PET-OMAD-S (machine-learned potential) gives hydrogen chloride (I4mm, no. 107) (external pressure of 1.5 GPa) (remark: doubtful: it includes the strain energy of another functional's geometry) an enthalpy relative to the Pnma phase of 53.79 meV per atom.